Computed values

With r²SCAN, we obtain for orthorhombic strontium tetraborate (space group Pmn2_1, #31) an elastic constant (C44) of 118 GPa, an elastic constant (C55) of 136 GPa and an elastic constant (C66) of 131 GPa.
Calculations on monoclinic Lu4InGaN6 (space group P2/m, #10) with HSE06 yield a formation energy of -1.17 eV/atom.
With r²SCAN, we obtain for beta-molybdenum monoboride (spin-orbit: if heavy) a logarithmic mean energy of the phonons that couple in r2SCAN, with any correction for spin-orbit coupling of 30.2 meV, a London penetration depth without defects in r2SCAN, with any correction for spin-orbit coupling of 36 nm, a coherence length without defects in r2SCAN, with any correction for spin-orbit coupling of 133 nm, a spread of the superconducting gap over the Fermi surface in r2SCAN, with any correction for spin-orbit coupling of 56 % and a product of λ and the phonons' mean square energy in r2SCAN, with any correction for spin-orbit coupling of 858 meV².
With r²SCAN, we obtain for Ni8Pd (space group I4/mmm) a volume of 11.1 Å³/atom.
With r²SCAN, we obtain for orthorhombic Cr6RuRh5 (space group Immm, #71) a nearest neighbours (Cr–Rh) of 2.65 Å and a nearest neighbours (Cr–Ru) of 2.65 Å.
Calculations on orthorhombic Mg3Pd2Zn3 (space group Cmcm, #63) with r²SCAN yield an electrons per atom (filled shells, Pd 4d) of 9.6, a band centre from the Fermi level (filled shells, Pd 4d) of -3.26 eV, an electrons per atom (filled shells, Zn 3d) of 10 and a band centre from the Fermi level (filled shells, Zn 3d) of -7.48 eV.
With r2SCAN+U shifted to the HSE06 gap, we obtain for rhombohedral Ni2ScAsO6 (space group R3, #146) an onset of direct absorption at 1 per μm of 4.91 eV, a calculated onset above band gap of 0.27 eV, an onset of direct absorption at 10 per μm of 5.18 eV, a direct absorption at 589 nm of 0.00 per μm and an efficiency of an ideal solar cell 0.5 μm thick by direct absorption of 0.0 %.
With r2SCAN+rVV10, we obtain for CaSb2O6(10-11) (P-31m) with a PtTe(0001) (R-3m) overlayer (remark: this method failed a lab check: work of separation) a work of separation of 0.44 J/m².
Calculations on Pt on Si's site in amorphous Hf2Si2O5N2 with HSE06 (remark: this method missed its lab check in oxides; a learned potential made the glass; often inside a band) yield a standard deviation over sites of the vertical level above valence band (charge -2 to -3) of 0.18 eV.
Calculations on orthorhombic indium tellurate (space group Pnnm, #58) with r²SCAN yield a formation energy of -1.54 eV/atom.
With r2SCAN+U+rVV10, we obtain for monoclinic MnSnI4 (space group C2/m, #12) a field gradient Vzz (Mn) of -0.66 ×10²¹ V/m², a field gradient's asymmetry (Mn) of 0.73, a quadrupole coupling size (Mn) of 5.27 MHz, a highest NQR line (Mn) of 1.46 MHz, a field gradient Vzz (Sn) of 1.40 ×10²¹ V/m² and a field gradient's asymmetry (Sn) of 0.58.
Calculations on NiMn2I6 (space group C2/m) with r2SCAN+U+rVV10 shifted to the HSE06 gap yield a refractive index at 589 nm (at 29° from c) of 2.28, a refractive index at 589 nm (along b) of 2.38 and a refractive index at 589 nm (at 44° from a) of 2.38.